First-principles data

We ran HSE06 hybrid DFT on LaSc₂N (R3̄m) and found that its lowest optical phonon frequency at Γ (imaginary shown as negative) is 19.41 cm-1.